Calculated properties

Task: estimate the a learned potential, harmonic, on a structure that the potential relaxed and DFT didn't result for LaPt2AuIn4 (P4/mmm) (element: La).
Answer: upper-to-lower edge frequency ratio of the lowest phonon band gap (machine-learning potential, 1 if no gap) 1, EZP (ML potential) 19.7 meV per atom, vibrational contribution to the entropy at T = 298 K (ML potential) 358.4 J/(mol K), La phonon band center (MLIP) 77 cm^-1 and rms displacement of La along one axis at 298 K from a machine-learned potential 0.106 Å

Q: What does a learned potential, harmonic, on a structure that the potential relaxed and DFT didn't give for Rb2PdO2 (Immm, orthorhombic)?
A: The upper-to-lower edge frequency ratio of the lowest phonon band gap (machine-learning potential, 1 if no gap) is 1.34, the EZP (ML potential) is 42.7 meV per atom and the vibrational contribution to the entropy at T = 298 K (ML potential) is 153.5 J/(mol K).

Experimentally, Cs2UO4 (I4/mmm) has a standard entropy of 219.66 J/(mol K) (single crystal, 298.15 K, adiabatic calorimetry).
Task: estimate the PET-OMat, harmonic, on a structure that the potential relaxed and DFT didn't result for Cs2UO4 (I4/mmm).
Answer: upper-to-lower edge frequency ratio of the lowest phonon band gap (machine-learning potential, 1 if no gap) 1.28, EZP (ML potential) 41.3 meV per atom and vibrational contribution to the entropy at T = 298 K (ML potential) 233.1 J/(mol K)

Task: estimate the a learned potential, harmonic, on a structure that the potential relaxed and DFT didn't result for Ca3Y6Cu5Si5 (P-6m2) (element: Ca).
Answer: upper-to-lower edge frequency ratio of the lowest phonon band gap (machine-learning potential, 1 if no gap) 1.37, EZP (ML potential) 32.2 meV per atom, vibrational contribution to the entropy at T = 298 K (ML potential) 636 J/(mol K) and Ca phonon band center (MLIP) 107 cm^-1

Task: estimate the PET-MAD, harmonic (on a structure that the potential relaxed and DFT didn't) result for K2ZnTe2 (I4/mmm, tetragonal).
Answer: upper-to-lower edge frequency ratio of the lowest phonon band gap (machine-learning potential, 1 if no gap) 1.1, EZP (ML potential) 17.7 meV per atom, vibrational contribution to the entropy at T = 298 K (ML potential) 254.0 J/(mol K) and harmonic heat capacity at 298 K by a learned potential 121.5 J/(mol K)

Task: estimate the PET-OMAD, harmonic, on a structure that the potential relaxed and DFT didn't result for Na2CuAu3 (R-3m, rhombohedral).
Answer: upper-to-lower edge frequency ratio of the lowest phonon band gap (machine-learning potential, 1 if no gap) 1.06, EZP (ML potential) 22.7 meV per atom and vibrational contribution to the entropy at T = 298 K (ML potential) 247.2 J/(mol K)

Q: What does PET-MAD, harmonic (on a structure that the potential relaxed and DFT didn't) give for KLiHfSe3 (Cmcm, orthorhombic)?
A: The upper-to-lower edge frequency ratio of the lowest phonon band gap (machine-learning potential, 1 if no gap) is 1.73, the EZP (ML potential) is 31.6 meV per atom, the vibrational contribution to the entropy at T = 298 K (ML potential) is 217.2 J/(mol K) and the harmonic heat capacity at 298 K by a learned potential is 138.6 J/(mol K).

Task: estimate the a learned potential, harmonic, on a structure that the potential relaxed and DFT didn't result for Y2ZrH8 (R-3m, rhombohedral).
Answer: upper-to-lower edge frequency ratio of the lowest phonon band gap (machine-learning potential, 1 if no gap) 1.26, EZP (ML potential) 154.3 meV per atom and vibrational contribution to the entropy at T = 298 K (ML potential) 113 J/(mol K)

Task: estimate the PET-OMat, harmonic (on a structure that the potential relaxed and DFT didn't) result for Li3Cr2O5 (P1, triclinic).
Answer: upper-to-lower edge frequency ratio of the lowest phonon band gap (machine-learning potential, 1 if no gap) 1, EZP (ML potential) 68.8 meV per atom, vibrational contribution to the entropy at T = 298 K (ML potential) 156 J/(mol K) and harmonic heat capacity at 298 K by a learned potential 190 J/(mol K)

Q: What does a learned potential, harmonic, on a structure that the potential relaxed and DFT didn't give for iodine heptafluoride (IF7) (Pmn21, orthorhombic)?
A: The upper-to-lower edge frequency ratio of the lowest phonon band gap (machine-learning potential, 1 if no gap) is 2.63, the EZP (ML potential) is 66.1 meV per atom and the vibrational contribution to the entropy at T = 298 K (ML potential) is 217.6 J/(mol K).

Task: estimate the PET-MAD, harmonic, on a structure that the potential relaxed and DFT didn't result for Nb4SnB2 (I4/mcm, tetragonal) (element: Sn).
Answer: upper-to-lower edge frequency ratio of the lowest phonon band gap (machine-learning potential, 1 if no gap) 1.95, EZP (ML potential) 54.6 meV per atom, vibrational contribution to the entropy at T = 298 K (ML potential) 175.0 J/(mol K), Sn phonon band center (MLIP) 163 cm^-1, mean force constant ⟨F⟩ of tin calculated with a machine-learning interatomic potential 223 N/m and rms displacement of Sn along one axis at 0 K from a machine-learned potential 0.0338 Å

Task: estimate the a learned potential, harmonic, on a structure that the potential relaxed and DFT didn't result for KNaSi8 (P2/m, monoclinic).
Answer: upper-to-lower edge frequency ratio of the lowest phonon band gap (machine-learning potential, 1 if no gap) 1, EZP (ML potential) 51.9 meV per atom and vibrational contribution to the entropy at T = 298 K (ML potential) 241 J/(mol K)

Q: What does PET-MAD, harmonic, on a structure that the potential relaxed and DFT didn't give for Rb2K3LaCl8 (R-3m, rhombohedral)?
A: The upper-to-lower edge frequency ratio of the lowest phonon band gap (machine-learning potential, 1 if no gap) is 1, the EZP (ML potential) is 21.0 meV per atom and the vibrational contribution to the entropy at T = 298 K (ML potential) is 626 J/(mol K).

Task: estimate the a learned potential, harmonic, on a structure that the potential relaxed and DFT didn't result for KAg3S2 (P-3m1, trigonal) (element: K).
Answer: upper-to-lower edge frequency ratio of the lowest phonon band gap (machine-learning potential, 1 if no gap) 1.46, EZP (ML potential) 26.5 meV per atom, vibrational contribution to the entropy at T = 298 K (ML potential) 255.6 J/(mol K), K phonon band center (MLIP) 75 cm^-1 and rms displacement of K along one axis at 298 K from a machine-learned potential 0.206 Å

Task: estimate the a learned potential, harmonic, on a structure that the potential relaxed and DFT didn't result for KNaSO4 (Cmcm).
Answer: upper-to-lower edge frequency ratio of the lowest phonon band gap (machine-learning potential, 1 if no gap) 1.51, EZP (ML potential) 79.8 meV per atom and vibrational contribution to the entropy at T = 298 K (ML potential) 158.9 J/(mol K)

Q: What does PET-OMat, harmonic (on a structure that the potential relaxed and DFT didn't) give for MnNiAs (Pnma) (element: Ni)?
A: The upper-to-lower edge frequency ratio of the lowest phonon band gap (machine-learning potential, 1 if no gap) is 1, the EZP (ML potential) is 32.9 meV per atom, the vibrational contribution to the entropy at T = 298 K (ML potential) is 95.1 J/(mol K), the harmonic heat capacity at 298 K by a learned potential is 69.9 J/(mol K), the Ni phonon band center (MLIP) is 184 cm^-1 and the rms displacement of Ni along one axis at 298 K from a machine-learned potential is 0.085 Å.

Task: estimate the PET-MAD, harmonic (on a structure that the potential relaxed and DFT didn't) result for PdTa2S6 (C2/m, monoclinic).
Answer: upper-to-lower edge frequency ratio of the lowest phonon band gap (machine-learning potential, 1 if no gap) 1, EZP (ML potential) 43.0 meV per atom, vibrational contribution to the entropy at T = 298 K (ML potential) 248.4 J/(mol K) and harmonic heat capacity at 298 K by a learned potential 198.9 J/(mol K)

Task: estimate the a learned potential, harmonic, on a structure that the potential relaxed and DFT didn't result for Bi4Re2O13 (P-1, triclinic).
Answer: upper-to-lower edge frequency ratio of the lowest phonon band gap (machine-learning potential, 1 if no gap) 1.11, EZP (ML potential) 62.0 meV per atom and vibrational contribution to the entropy at T = 298 K (ML potential) 517 J/(mol K)

Q: What does PET-OMat, harmonic, on a structure that the potential relaxed and DFT didn't give for Na2FePtO4(OH) (C2/m, monoclinic)?
A: The upper-to-lower edge frequency ratio of the lowest phonon band gap (machine-learning potential, 1 if no gap) is 1.04, the EZP (ML potential) is 85.3 meV per atom and the vibrational contribution to the entropy at T = 298 K (ML potential) is 187 J/(mol K).

Task: estimate the a learned potential, harmonic, on a structure that the potential relaxed and DFT didn't result for MgBeSi (P63/mmc, hexagonal) (element: Mg).
Answer: upper-to-lower edge frequency ratio of the lowest phonon band gap (machine-learning potential, 1 if no gap) 1.48, EZP (ML potential) 55.2 meV per atom, vibrational contribution to the entropy at T = 298 K (ML potential) 66.9 J/(mol K), Mg phonon band center (MLIP) 182 cm^-1 and rms displacement of Mg along one axis at 298 K from a machine-learned potential 0.113 Å

Q: What does a learned potential, harmonic, on a structure that the potential relaxed and DFT didn't give for K2Ag3InTe4 (P42/mcm, tetragonal) (element: K)?
A: The upper-to-lower edge frequency ratio of the lowest phonon band gap (machine-learning potential, 1 if no gap) is 1.1, the EZP (ML potential) is 15.9 meV per atom, the vibrational contribution to the entropy at T = 298 K (ML potential) is 508 J/(mol K) and the K phonon band center (MLIP) is 83 cm^-1.

Task: estimate the a learned potential, harmonic, on a structure that the potential relaxed and DFT didn't result for Na3Li4Cu10 (P4/mmm, tetragonal) (element: Na).
Answer: upper-to-lower edge frequency ratio of the lowest phonon band gap (machine-learning potential, 1 if no gap) 1.02, EZP (ML potential) 33.0 meV per atom, vibrational contribution to the entropy at T = 298 K (ML potential) 564 J/(mol K) and Na phonon band center (MLIP) 92 cm^-1

Q: What does a learned potential, harmonic, on a structure that the potential relaxed and DFT didn't give for HgTlSi5As3 (P3m1)?
A: The upper-to-lower edge frequency ratio of the lowest phonon band gap (machine-learning potential, 1 if no gap) is 1.25, the EZP (ML potential) is 41.4 meV per atom and the vibrational contribution to the entropy at T = 298 K (ML potential) is 341 J/(mol K).

Q: What does PET-MAD, harmonic (on a structure that the potential relaxed and DFT didn't) give for LuNi4P2 (P42/mnm, tetragonal)?
A: The upper-to-lower edge frequency ratio of the lowest phonon band gap (machine-learning potential, 1 if no gap) is 1.18, the EZP (ML potential) is 36.8 meV per atom, the vibrational contribution to the entropy at T = 298 K (ML potential) is 208.6 J/(mol K) and the harmonic heat capacity at 298 K by a learned potential is 160.3 J/(mol K).